Simulation summary

Crystal  Symmetry  Case  Functional  Remark  Result
Lu2La2Ge2O  I4/mmm, tetragonal  -  DFT (PBEsol)  -  density of states within about 0.4 eV of the Fermi energy 0.724 states/eV per atom
Zn5Cu7La  Imm2, orthorhombic  -  r2SCAN meta-GGA  -  PDOS(E_F) of lanthanum 5d orbitals per eV per atom of La 1.29; PDOS(E_F) of lanthanum 4f orbitals per eV per atom of La 0.073; PDOS(E_F) of copper 3d orbitals per eV per atom of Cu 0.097; PDOS(E_F) of zinc 3d orbitals per eV per atom of Zn 0.011
CuPbAsS3  Pmn21, orthorhombic  -  r2SCAN meta-GGA  -  energy difference ΔE (non-polar reference minus polar structure) 192 meV per atom
WBa2N3  P-1, triclinic  300 K  r2SCAN meta-GGA  -  median mean free path Λ of thermal energy carriers 27 nm; median velocity of the phonons responsible for heat conduction 2.0 km s⁻¹; median τ of heat-carrying phonons 11 ps
GaAs (100) covered by Lu3Si5  -  -  r2SCAN with HSE06 band edges  this method failed a lab check: a barrier's change between two contacts on one III–V crystal; this method failed a lab check: a barrier's change between two nitrides or other such compounds on Si or Ge  barrier height Φ_Bn 0.54 eV; barrier height Φ_Bp 0.69 eV
Ba2SiS4  Ama2  -  DFT-LDA  -  CBM effective mass 0.98 m_0
Rh4Sc3Ge  P4/mmm, tetragonal  -  r2SCAN meta-GGA  -  wavelength of the reflectance dip 510 nm; reflectance at the dip minimum 37 %
Pt2Te3  R-3m, rhombohedral  dilute Ir solute  r2SCAN+rVV10  it replaces Pt; with a chemical potential of -0.31 eV for the replaced atom  enthalpy of dissolution of the solute from its elemental form -0.17 eV